Calculated properties

r2SCAN meta-GGA predicts that Co8In (I4/mmm) has an energy above the hull (EAH) of 99 meV atom⁻¹, a cohesion energy of 4.37 eV per atom, an electronic density of states at the Fermi level N(EF) of 0.59 per eV per atom, a bare electronic specific heat coefficient γ of 12.60 mJ/(mol K²) and a ρ_calc of 9.16 g/cm^3.